Simulation summary

Task: estimate the DFT-r2SCAN result for orthorhombic ZnBeSe2 (Pna21).
Answer: formation enthalpy -0.88 eV per atom